Calculated properties

compound & symmetry & case & functional & remark & result \\
\hline
KDyS2 & R-3m & Zr on Dy's site & DD-RSH-CAM & further charges may be stable; 4f levels left out & donor level (+/0) above E_v 3.15 eV; donor level (+/0) below E_c 0.81 eV; acceptor level (0/-) above E_v 3.86 eV; acceptor level (0/-) below E_c 0.11 eV \\
lutetium yttrium oxide (LuY3O6) & C2 & substitutional N impurity at the O site (NO), 4c (0.14, 0.38, 0.26) & HSE06 hybrid DFT & further charges may be stable & triple donor level (3+/2+) above E_v 1.07 eV; triple donor level (3+/2+) below E_c 4.52 eV; transition level (2+/0) above E_v 1.70 eV; transition level (2+/0) below E_c 3.89 eV; acceptor level (0/-) above E_v 2.35 eV; acceptor level (0/-) below E_c 3.24 eV \\